Calculated properties

LaAgSb [I41md] | DFT-PBEsol | unit cell volume (12 atoms) 319.2 Å³
KPbIrH6 [F-43m] | r2SCAN+rVV10 | cell volume 446.3 Å³ | number of atoms in the cell 36 | volume per atom 12.40 Å³
V4Fe4Ga7 intermetallic [I4/mmm, tetragonal] | DFT-PBE | volume of the unit cell 831.0 Å³ | number of formula units Z 4
PdCo2Sn4 intermetallic [R-3m, rhombohedral] | r2SCAN+rVV10 | unit cell volume (hexagonal axes) 389.9 Å³ | number of atoms in the cell 21
strontium hafnium oxide (Sr2Hf7O16) [R-3, rhombohedral] | DFT-PBE | unit cell volume (hexagonal axes) 950.6 Å³ | number of atoms in the cell 75
potassium europium silicide (KEuSi) [Cmcm, orthorhombic] | r2SCAN+rVV10 | volume of the unit cell 455.8 Å³ | number of atoms in the cell 12 | volume per atom 37.98 Å³
Zr3CN2 [Immm, orthorhombic] | SevenNet-0 (machine-learned potential) | unit cell volume 151.5 Å³ | number of formula units Z 2
titanium nickel silicide (TiNiSi4) [P4/mmm, tetragonal] | DFT (r2SCAN) | volume of the unit cell (6 atoms) 87.39 Å³ | volume per atom 14.57 Å³
face-centered cubic Rh | DFT-PBE | cell volume 56.17 Å³ | number of atoms in the cell 4
barium palladium bromide (Ba3PdBr4) [I4/mcm, tetragonal] | r2SCAN+rVV10 | volume of the unit cell 1027 Å³ | number of formula units Z 4
RbTlBr3 [P21/c] | r2SCAN+rVV10 | volume of the conventional unit cell (Z = 4) 720.0 Å³
Rb2WOF6 [Cm] | r2SCAN+U+rVV10 | unit cell volume 402.0 Å³ | number of formula units Z 2
MgCu4S3Te2 [R3m, rhombohedral] | DFT-PBEsol | cell volume (hexagonal axes) 615.0 Å³ | number of formula units Z 3
MgFeO2 [Pmmm] | DFT-PBE | cell volume V (Z = 1) 39.30 Å³
ordered In0.875Ga0.125Se0.5S0.5 [P3m1, trigonal] | HSE06+D3 | cell volume (16 atoms) 446.9 Å³ | volume per atom 27.93 Å³
Sr2EuSbO6 [P21/c] | DFT (r2SCAN) | cell volume (Z = 2) 288.4 Å³ | volume per atom 14.42 Å³
MgZn2Cl6 [C2/m] | rVV10 | cell volume V 393.8 Å³ | number of formula units Z 2
ScGa2BN4 [R3m] | DFT-PBEsol | cell volume (hexagonal axes, Z = 3) 256.5 Å³ | volume per atom 10.69 Å³
Sr3V2Si3O12 [Ia-3d, cubic] | r2SCAN+U | unit-cell volume (Z = 8) 1896 Å³ | volume per atom 11.85 Å³
niobium cadmium iodide (NbCdI4) [C2/m, monoclinic] | HSE06+D3(BJ) | cell volume 373.5 Å³ | number of formula units Z 2
half-Heusler LiMgAs | PET-OMAD-S (machine-learned potential) | unit-cell volume (12 atoms) 232.8 Å³
SrMgSbH [P3m1, trigonal] | DFT-PBEsol | cell volume 88.97 Å³ | number of formula units Z 1
ZrNbWN5 [P21/c] | DFT (r2SCAN) | volume of the unit cell 423.4 Å³ | number of formula units Z 4 | volume per atom 13.23 Å³
ReFe2Si [Fm-3m] | DFT-PBEsol | volume of the unit cell 186.4 Å³ | number of atoms in the cell 16